Simulation summary

| Formula | Symmetry | System | Theory | Remark | Result | expt. |
|---|---|---|---|---|---|---|
| Ca2InBiSb | P21/m | - | r2SCAN+rVV10 | - | CIE L* 71; color coordinate a* 3; b* 3; C* 4 | - |
| Y$_{2}$NiGe$_{3}$ | Pmm2, orthorhombic | - | DFT (r2SCAN) | - | DOS at the Fermi level 0.41 per eV per atom | - |
| Sn2Bi | Fmmm | - | r2SCAN+rVV10 | - | volume per atom 29.4 Å^3/atom | - |
| ordered Hf$_{0.5}$Zr$_{0.5}$VGe | I4mm, tetragonal | - | hybrid DFT (HSE06) | - | lowest optical-branch frequency at the BZ center (negative for an imaginary mode) 116.0 1/cm | - |
| zircon-type ZrSiO$_{4}$ | - | - | DFT-PBEsol | - | mean linear thermal expansion coefficient at 300 K (full QHA, PBEsol) 2.8 ppm/°C; fraction of the positive expansion contribution compensated by NTE modes (mode Grüneisen parameter γ$_{i}$ < 0) at 300 K, calculated with PBEsol 18 %; PBEsol minimum directional coefficient of linear thermal expansion α$_{min}$ at 300 K 2.0 ppm/°C; largest eigenvalue of the PBEsol thermal expansion tensor α$_{ij}$ at 300 K 4.5 ppm/°C | linear thermal expansion coefficient = 4.2 10⁻⁶/K (zircon, 273 to 1273 K, mean linear coefficient) |
| Ra$_{3}$NpO$_{6}$ | C2/m, monoclinic | - | hybrid DFT (HSE06) | - | theoretical direct band gap 4.00 eV | - |
| C$_{4}$Cl$_{3}$CoO$_{4}$Si | R3, rhombohedral | +0.75% uniaxial strain along [11-20] | rVV10 | - | theoretical lowest direct bandgap 3.419 eV | - |
| In$_{2}$Se$_{3}$ | Imm2, orthorhombic | - | r2SCAN+rVV10 and r2SCAN | signs depend on the cell's orientation | piezoelectric coefficient d$_{15}$ -2.5 pC/N; piezoelectric coefficient d$_{24}$ 15.2 pC/N; piezoelectric coefficient d$_{31}$ -1.3 pC/N; piezoelectric coefficient d$_{32}$ 4.5 pC/N; piezoelectric coefficient d$_{33}$ -1.3 pC/N | - |
| BaSr2Ca | Fm-3m | (110) surface, ending in BaSr2Ca over BaSr2Ca | DFT (r2SCAN) | - | surface formation energy 0.40 J/m² | - |
| ordered In$_{0.2}$Ga$_{0.8}$P | Imm2, orthorhombic | - | r2SCAN+D3(BJ)-ATM | - | formation energy from the elements -0.48 eV per atom | - |
| Hf3Co8Zn | R3m | - | DFT (r2SCAN) | - | formation energy from the elements -0.23 eV per atom | - |
| Cu12Nb3AsTe16 | I-43m | - | HSEsol | - | formation energy from the elements -0.28 eV per atom | - |